formula, space group, functional, result
CsMo3Br3Cl4, "P-31c, No. 163", r2SCAN+U+rVV10, magnetization M 0.00 Bohr magnetons per atom
C7H7CoNO6, "C2/c, No. 15", hybrid DFT (HSE06), theoretical Eg (direct) 3.77 eV
Rb3La3PaS8, "R-3m, No. 166", r2SCAN+rVV10, atomic volume 31.9 Å^3/atom
TaNbTe, "P4mm, No. 99", DFT-LDA, electronic density of states near the Fermi level (within about 0.2 eV) 0.764 states/eV per atom